Calculated properties

| crystal | method | remark | result |
|---|---|---|---|
| β-AlIn0.5Ga0.5O3/β-Al0.75Ga1.25O3 heterojunction, (001) orientation, at the in-plane lattice constant of β-Al0.5Ga1.5O3 | a dielectric-dependent hybrid with spin–orbit coupling | - | CBO (β-Al0.75Ga1.25O3 relative to β-AlIn0.5Ga0.5O3) 0.533 eV; calculated energy gap of β-AlIn0.5Ga0.5O3 5.14 eV; calculated energy gap of β-Al0.75Ga1.25O3 5.87 eV |
| In0.1875Ga0.8125Sb/In0.875Al0.125As heterojunction, (001) orientation, at the in-plane lattice constant of GaSb | HSE06 with spin–orbit coupling | - | CBO (In0.875Al0.125As relative to In0.1875Ga0.8125Sb) -0.641 eV; VBO (In0.1875Ga0.8125Sb relative to In0.875Al0.125As) 0.664 eV; calculated energy gap of In0.1875Ga0.8125Sb 0.425 eV; calculated energy gap of In0.875Al0.125As 0.448 eV |
| KTa0.5Nb0.5O3/strontium hafnate heterojunction, (001) orientation, at the in-plane lattice constant of SrHfO3 | a dielectric-dependent hybrid with spin–orbit coupling | this method failed a lab check: barrier for electrons | CBO (SrHfO3 relative to KTa0.5Nb0.5O3) 2.728 eV |
| gallium antimonide/Al0.25Ga0.75As0.3125Sb0.6875 heterojunction, (001) orientation, at the in-plane lattice constant of GaSb | HSE06 with spin–orbit coupling | - | CBO (Al0.25Ga0.75As0.3125Sb0.6875 relative to GaSb) -0.100 eV; VBO (GaSb relative to Al0.25Ga0.75As0.3125Sb0.6875) 0.160 eV; calculated energy gap of GaSb 0.589 eV; calculated energy gap of Al0.25Ga0.75As0.3125Sb0.6875 0.649 eV |
| zinc selenide/Cd0.25Mg0.75S0.75Se0.25 heterojunction, (110) orientation, at the in-plane lattice constant of ZnSe | HSE06 with spin–orbit coupling | - | CBO (Cd0.25Mg0.75S0.75Se0.25 relative to ZnSe) 0.118 eV; VBO (ZnSe relative to Cd0.25Mg0.75S0.75Se0.25) 0.877 eV; calculated energy gap of ZnSe 2.323 eV; calculated energy gap of Cd0.25Mg0.75S0.75Se0.25 3.318 eV |
| In0.875Ga0.125As/In0.8125Al0.1875As0.3125P0.6875 on InP(001) | HSE06 with spin–orbit coupling | - | CBO (In0.8125Al0.1875As0.3125P0.6875 relative to In0.875Ga0.125As) 0.559 eV; VBO (In0.875Ga0.125As relative to In0.8125Al0.1875As0.3125P0.6875) 0.484 eV; calculated energy gap of In0.875Ga0.125As 0.369 eV; calculated energy gap of In0.8125Al0.1875As0.3125P0.6875 1.41 eV |
| LaGaO3/PbTiO3 on K0.5Ag0.5NbO3(001) | a dielectric-dependent hybrid with spin–orbit coupling | this method failed a lab check: barrier for electrons | CBO (PbTiO3 relative to LaGaO3) -2.01 eV |
| Al0.25Ga0.75Sb/aluminum antimonide heterojunction, (001) orientation, at the in-plane lattice constant of GaSb | HSE06 with spin–orbit coupling | - | CBO (AlSb relative to Al0.25Ga0.75Sb) 0.240 eV; VBO (Al0.25Ga0.75Sb relative to AlSb) 0.337 eV; calculated energy gap of Al0.25Ga0.75Sb 0.880 eV; calculated energy gap of AlSb 1.456 eV |
| Al0.8125Ga0.1875P/In0.0625Al0.9375P heterojunction, (110) orientation, at the in-plane lattice constant of AlP | HSE06 with spin–orbit coupling | - | CBO (In0.0625Al0.9375P relative to Al0.8125Ga0.1875P) -0.089 eV; VBO (Al0.8125Ga0.1875P relative to In0.0625Al0.9375P) 0.021 eV; calculated energy gap of Al0.8125Ga0.1875P 2.245 eV; calculated energy gap of In0.0625Al0.9375P 2.177 eV |
| GaAs0.9375Sb0.0625/Si0.125Ge0.875 heterojunction, (110) orientation, at the in-plane lattice constant of Ge | HSE06 with spin–orbit coupling | this method failed a lab check: barrier for electrons | CBO (Si0.125Ge0.875 relative to GaAs0.9375Sb0.0625) 0.00223 eV |
| In0.1875Ga0.8125P/GaAs0.5625P0.4375 heterojunction, (001) orientation, at the in-plane lattice constant of GaP | HSE06 with spin–orbit coupling | - | CBO (GaAs0.5625P0.4375 relative to In0.1875Ga0.8125P) 0.038 eV; VBO (In0.1875Ga0.8125P relative to GaAs0.5625P0.4375) -0.349 eV; calculated energy gap of In0.1875Ga0.8125P 2.075 eV; calculated energy gap of GaAs0.5625P0.4375 1.764 eV |
| lead hafnate/Ba0.5Sr0.5ZrO3 heterojunction, (001) orientation, at the in-plane lattice constant of Ba0.5Sr0.5ZrO3 | a dielectric-dependent hybrid with spin–orbit coupling | this method failed a lab check: barrier for electrons | CBO (Ba0.5Sr0.5ZrO3 relative to PbHfO3) 1.293 eV |